Calculated properties

TiGa3 (space group #123) was studied in r2SCAN meta-GGA, where its unit cell volume (4 atoms) equals 66.61 Å³. HfNbC2 (space group #123) was studied in DFT (PBE), where its unit cell volume equals 46.95 Å³, its number of atoms in the cell equals 4 and its volume per atom equals 11.74 Å³. Within MACE-MPA-0 (machine-learned potential), BaAl2HfO6 (space group P4/mmm) is found to have a unit cell volume of 108.4 Å³ and a number of atoms in the cell of 10. Within SevenNet-l3i5 (machine-learned potential), scandium(III) oxide (space group #167) is found to have a unit cell volume (hexagonal axes, Z = 6) of 358.9 Å³ and a volume per atom of 11.96 Å³. LaY3LuP5 (space group #8) was studied in DFT (PBEsol), where its unit cell volume (Z = 2) equals 451.8 Å³. Within HSEsol, KBiO3 (space group R-3) is found to have a unit cell volume (hexagonal axes) of 495.9 Å³, a number of atoms in the cell of 30 and a volume per atom of 16.53 Å³. Lu2AsO2 (space group #139) was studied in SevenNet-l3i5 (machine-learned potential), where its unit cell volume equals 169.8 Å³ and its number of atoms in the cell equals 10. Within r2SCAN+rVV10, PdB2S4O16 (space group #2) is found to have a unit cell volume (Z = 1) of 280.6 Å³.